Simulation summary

formula, symmetry, system, functional, formation energy [eV/atom], experiment
cubic Pd7Ag, Fm-3m, -, r2SCAN, -0.02, -
rhombohedral HfTiSnS6, R3, -, r2SCAN+D3(BJ), -1.29, -
tetragonal RuCuAl2, P4/mmm, -, r2SCAN, -0.55, -
Pd3Ag, I4/mmm, -, r2SCAN, -0.02, -
orthorhombic KGaSnSe4, I222, -, PBE+D3, -0.68, -
hexagonal Ti2PdN, P6_3/mmc, -, PBEsol, -1.26, -
rock-salt LaS, -, -, rev-vdW-DF2, -2.28, formation enthalpy -456 kJ/mol (298 K)
Al2SbP, I-42d, -, r2SCAN, -0.47, -
tetragonal Sm16WZn7Sb32, I-42m, -, r2SCAN+rVV10, -0.81, -
CaAgAu2, P4/mmm, -, r2SCAN, -0.49, -
orthorhombic LaAuTeS, Pbcm, -, r2SCAN+rVV10, -1.43, -
monoclinic NbPtSe4, Cm, -, r2SCAN+rVV10, -0.62, -
orthorhombic CsZnNpS3, Cmcm, -, r2SCAN+rVV10, -1.61, -
Al0.633B0.367N, P63mc, random alloy, r2SCAN, -1.27, -
orthorhombic Hf2TiO6, P2_12_12_1, -, HSE06, -3.42, -
tetragonal Sr2Cu2AlGaN2, P4mm, 1 + 1 superlattice, PBEsol, -0.50, -